First-principles data

* Cr₂SeSI₂ (Imm2, orthorhombic): r²SCAN+rVV10 total spin moment 6.0 μB/formula unit
* Bi₁₇As₂ (R3, rhombohedral): r²SCAN+rVV10 total spin moment 0.00 μB/formula unit
* CdIrF₆ (R-3, rhombohedral): r²SCAN (remark: the magnetic order is undecided) magnetic moment 1.00 μB/formula unit
* AgMnAlTe3 (P1): GGA-PBEsol magnetic moment 0.00 μB/formula unit
* Mn₂AlGe₂ (Cmmm, orthorhombic): r²SCAN net magnetic moment 0.28 μB/formula unit
* Rb2ZnF4 (Pnma): r²SCAN+rVV10 magnetic moment 0.00 μB/formula unit
* Cs₂CoSiO₅ (Aem2, orthorhombic): r²SCAN magnetic moment per formula unit 0.00 μB
* K₆BiSb (Fm-3m, cubic): r²SCAN net magnetic moment 0.00 μB per formula unit
* CsReCl₆ (R-3, rhombohedral): GGA-PBEsol magnetic moment 2.0 μB/formula unit
* WCo₃ (Pmmm, orthorhombic): GGA-PBE (remark: another spin order may be lower) total magnetic moment 2.25 μB per formula unit
* Y₂Mn₃CoSi₄ (P-4m2, tetragonal): r²SCAN (remark: another spin order may be lower) net moment 7.04 μB per formula unit
* FeIn₂SnO₆ (P1, triclinic): r²SCAN+U total spin moment 0.00 μB/formula unit
* Sr₂W₂O₇ (C2/c, monoclinic): r²SCAN+U total spin moment per formula unit 2.00 μB
* URhIn (P-62m, hexagonal): LDA+SOC (remark: other calculations of this phase find no net moment) magnetic moment 1.28 μB per formula unit
* ZnNi₃B₄O₁₀ (P1, triclinic): r²SCAN+U net magnetic moment 0.00 μB/formula unit
* Ag₂Fe₂TiSe₆ (P-31m, trigonal): r²SCAN (remark: another spin order may be lower) magnetic moment per formula unit 5.64 μB
* Y2In2Te3Se (R3m): r²SCAN net magnetic moment 0.00 μB per formula unit
* GeV(BO₃)₂ (R-3, rhombohedral): r²SCAN+U net moment 0.00 μB per formula unit
* CaAgTl (P-6m2, hexagonal): r²SCAN net moment 0.00 μB per formula unit
* MgZn5Ti12O30 (Pm): r²SCAN total spin moment 0.00 μB per formula unit
* CsFeBO₃ (P2₁2₁2₁, orthorhombic): PBE+U total spin moment 0.00 μB/formula unit
* B2 ZrPd: r²SCAN net moment per formula unit 0.00 μB
* lithium cuprate (Immm, orthorhombic): r²SCAN+rVV10 total spin moment 0.00 μB/formula unit
* orthorhombic silver thiogallate: r²SCAN net magnetic moment 0.00 μB per formula unit